r²SCAN predicts that La<sub>2</sub>Ni<sub>6</sub>B (space group #166) has a states at the Fermi level per eV per atom of its element (La 5d) of 0.16, a states at the Fermi level per eV per atom of its element (La 4f) of 0.032, a states at the Fermi level per eV per atom of its element (Ni 3d) of 0.25 and a states at the Fermi level per eV per atom of its element (B 2p) of 0.42.
r²SCAN gives SrNi<sub>4</sub>Sb<sub>12</sub> (space group #204) a states at the Fermi level per eV per atom of its element (Sr 4d) of 0.30, a states at the Fermi level per eV per atom of its element (Ni 3d) of 0.84, a states at the Fermi level per eV per atom of its element (Sb 5s) of 0.12 and a states at the Fermi level per eV per atom of its element (Sb 5p) of 0.46.
r²SCAN gives Y<sub>2</sub>RhCu<sub>2</sub> (space group #12) a states at the Fermi level per eV per atom of its element (Y 4d) of 0.66, a states at the Fermi level per eV per atom of its element (Rh 4d) of 0.31 and a states at the Fermi level per eV per atom of its element (Cu 3d) of 0.084.
r²SCAN gives BaAu<sub>3</sub> (space group #166) a states at the Fermi level per eV per atom of its element (Ba 5d) of 0.35 and a states at the Fermi level per eV per atom of its element (Au 5d) of 0.066.
r²SCAN gives Ni5Sn3 (space group C2/c) a states at the Fermi level per eV per atom of its element (Ni 3d) of 0.68, a states at the Fermi level per eV per atom of its element (Sn 5s) of 0.047 and a states at the Fermi level per eV per atom of its element (Sn 5p) of 0.34.
r²SCAN predicts that La<sub>2</sub>Ni<sub>3</sub>AuSb<sub>4</sub> (space group #115) has a states at the Fermi level per eV per atom of its element (La 5d) of 0.27, a states at the Fermi level per eV per atom of its element (La 4f) of 0.10, a states at the Fermi level per eV per atom of its element (Ni 3d) of 0.45, a states at the Fermi level per eV per atom of its element (Au 5d) of 0.075, a states at the Fermi level per eV per atom of its element (Sb 5s) of 0.027 and a states at the Fermi level per eV per atom of its element (Sb 5p) of 0.24.
r²SCAN predicts that Fe<sub>2</sub>WAl (space group #123) has a states at the Fermi level per eV per atom of its element (Fe 3d) of 0.53, a states at the Fermi level per eV per atom of its element (W 5d) of 0.46 and a states at the Fermi level per eV per atom of its element (Al 3p) of 0.15.
r²SCAN predicts that Zr<sub>2</sub>Si (space group #139) has a states at the Fermi level per eV per atom of its element (Zr 4d) of 0.69 and a states at the Fermi level per eV per atom of its element (Si 3p) of 0.14.
r²SCAN gives Y<sub>6</sub>CuSe<sub>5</sub> (space group #12) a states at the Fermi level per eV per atom of its element (Y 4d) of 0.47, a states at the Fermi level per eV per atom of its element (Cu 3d) of 0.080 and a states at the Fermi level per eV per atom of its element (Se 4p) of 0.060.
r²SCAN gives NiInGa<sub>2</sub> (space group #63) a states at the Fermi level per eV per atom of its element (Ni 3d) of 0.28, a states at the Fermi level per eV per atom of its element (In 5s) of 0.084, a states at the Fermi level per eV per atom of its element (In 5p) of 0.11, a states at the Fermi level per eV per atom of its element (Ga 4s) of 0.047 and a states at the Fermi level per eV per atom of its element (Ga 4p) of 0.22.
r²SCAN+rVV10 gives LiTlTeSe<sub>3</sub> (space group #63) a states at the Fermi level per eV per atom of its element (Tl 6s) of 0.018, a states at the Fermi level per eV per atom of its element (Tl 6p) of 0.011, a states at the Fermi level per eV per atom of its element (Te 5s) of 0.072, a states at the Fermi level per eV per atom of its element (Te 5p) of 0.11 and a states at the Fermi level per eV per atom of its element (Se 4p) of 0.20.
r²SCAN predicts that MgRuB (space group #70) has a states at the Fermi level per eV per atom of its element (Ru 4d) of 0.35 and a states at the Fermi level per eV per atom of its element (B 2p) of 0.12.
r²SCAN predicts that LaMg<sub>2</sub>Ru (space group #62) has a states at the Fermi level per eV per atom of its element (La 5d) of 0.51, a states at the Fermi level per eV per atom of its element (La 4f) of 0.062 and a states at the Fermi level per eV per atom of its element (Ru 4d) of 0.42.
r²SCAN predicts that Sr<sub>2</sub>LaGe<sub>6</sub> (space group #191) has a states at the Fermi level per eV per atom of its element (Sr 4d) of 0.26, a states at the Fermi level per eV per atom of its element (La 5d) of 0.46, a states at the Fermi level per eV per atom of its element (La 4f) of 0.13, a states at the Fermi level per eV per atom of its element (Ge 4s) of 0.11 and a states at the Fermi level per eV per atom of its element (Ge 4p) of 0.29.
r²SCAN gives Sc<sub>2</sub>Ni<sub>2</sub>Cu (space group #15) a states at the Fermi level per eV per atom of its element (Sc 3d) of 0.73, a states at the Fermi level per eV per atom of its element (Ni 3d) of 0.34 and a states at the Fermi level per eV per atom of its element (Cu 3d) of 0.098.
r²SCAN+rVV10 predicts that SrHfSb<sub>2</sub> (space group #166) has a states at the Fermi level per eV per atom of its element (Sr 4d) of 0.13, a states at the Fermi level per eV per atom of its element (Hf 5d) of 0.28, a states at the Fermi level per eV per atom of its element (Sb 5s) of 0.002 and a states at the Fermi level per eV per atom of its element (Sb 5p) of 0.12.